Sr6Te3SeS2 [C2/m, no. 12]
functional: r2SCAN+rVV10
mean phonon frequency (Sr): 113 cm-1
mean phonon frequency (Te): 97 cm-1
mean phonon frequency (Se): 119 cm-1
mean phonon frequency (S): 181 cm-1